Simulation summary

| formula | symmetry | case | method | remark | result | measured |
|---|---|---|---|---|---|---|
| Ba1 Se3 Si1 | #12 | - | DFT (PBEsol) | - | G_H 11.21 GPa; modulus of elasticity (Hill average) 29.83 GPa; ν_VRH 0.331; speed of sound (longitudinal, polycrystalline) 3.030 km/s; shear sound speed (polycrystalline) 1.524 km/s; Θ_D (elastic) 168.2 K | - |
| potassium beryllium phosphide K4BeP2 | #166 | C_P center, growth conditions giving the lowest defect formation energy | r2SCAN+rVV10 with HSE06 band edges | - | formation energy ΔE_f with the Fermi level at the center of the bandgap 3.15 eV | - |
| Se1 Si2 | #63 | n-type carriers | HSE06 + SOC | - | thermopower S with 1e+18 carriers/cm³ at 300 K -454 μV K⁻¹; thermopower S with 1e+19 carriers/cm³ at 300 K -257 μV K⁻¹; thermopower S with 1e+20 carriers/cm³ at 300 K -77 μV K⁻¹ | - |
| La3Ag2In7 | R-3m | - | r2SCAN meta-GGA | - | D(E_F) 0.41 per eV per atom | - |
| Y2H2TeSe | P-3m1 | - | r2SCAN meta-GGA | - | Y–H nearest-neighbor distance 2.26 Å; Y–Se nearest-neighbor distance 2.97 Å; H–Te nearest-neighbor distance 3.10 Å | - |
| In1 O3 Si1 | #162 | V_O center, growth conditions giving the lowest defect formation energy | r2SCAN with HSE06 band edges | - | formation energy ΔE_f with the Fermi level at the center of the bandgap 1.66 eV | - |
| gahnite (ZnAl2O4) | - | - | r2SCAN+rVV10 | - | incompressibility 216 GPa | bulk modulus = 208.5 GPa (gahnite, adiabatic, Brillouin scattering) |
| ordered Ba1.5Sr0.5ZrS2Te2 | #38 | - | r2SCAN meta-GGA | doubtful: the gap is so narrow that the bands may be crossed or inverted | calculated lowest direct bandgap 0.130 eV | - |